Computed values

formula & symmetry & theory & volume of the unit cell [Å³] & number of formula units Z \\
\hline
TiCoBi & F-43m & r2SCAN & 214.6 & 4 \\